- Ag2ReO4 [I-42m, tetragonal]: r²SCAN density 3.73 g/cm³, energy above competing phases 120 meV/atom, cohesive energy 4.61 eV/atom
- GaAl2SbAs2 [I-4m2]: GGA-PBEsol (remark: doubtful) static dielectric constant 14.3